DFT results

Rb2ClF (P4/mmm) by GGA-PBEsol -> volume of the unit cell 119.1 Å³, number of atoms in the cell 4
LaAsO (P21/m) by r²SCAN -> volume of the unit cell (6 atoms) 124.2 Å³, volume per atom 20.70 Å³
Cd3Be3S2Se4 (P3m1) by HSE06 -> unit cell volume (Z = 1) 259.4 Å³, volume per atom 21.61 Å³
LiSiSe2 (P2/c) by r2SCAN+rVV10 -> cell volume V 704.6 Å³, number of atoms in the cell 32
CsZrO(BO3) (P-62m) by r²SCAN -> cell volume V 315.4 Å³, number of atoms in the cell 21, volume per atom 15.02 Å³
Nb2Fe (I4/mmm) by MS-B86bl -> unit cell volume (6 atoms) 94.44 Å³
ordered Zn0.875Cd0.125S0.25Se0.25Te0.5 (Pm) by GGA-PBEsol -> unit-cell volume (16 atoms) 400.5 Å³
LaInGaAl2 (Cmcm) by rev-vdW-DF2 -> unit cell volume (Z = 4) 445.5 Å³, volume per atom 22.27 Å³
ilmenite-type MgSnO3 (R-3) by PET-MAD-S 1.6 (machine-learned potential) -> cell volume (hexagonal axes, 30 atoms) 338.8 Å³
C18H8N4Se2 (C2/m) by r2SCAN+D3(BJ)-ATM -> cell volume 681.0 Å³, number of atoms in the cell 64, volume per atom 10.64 Å³
ZrW3O8 (P1) by GGA-PBE -> unit cell volume (Z = 1) 129.6 Å³, volume per atom 10.80 Å³
ordered Mg0.5Cd0.5SiP2 (I-4) by r²SCAN -> unit cell volume 335.7 Å³, number of atoms in the cell 16
RuNi3Ge2Si2 (Pm) by MS2 -> volume of the unit cell 102.8 Å³, number of formula units Z 1
ordered W0.6Mo0.4 (Fmmm) by SevenNet-l3i5 (machine-learned potential) -> cell volume V (20 atoms) 321.5 Å³
wurtzite LiF (P63mc) by CHGNet 0.3.0 (machine-learned potential) -> unit-cell volume (Z = 2) 42.43 Å³, volume per atom 10.61 Å³
Cu6Ru6Nb3Ir (P3m1) by r²SCAN -> unit-cell volume 221.1 Å³, number of formula units Z 1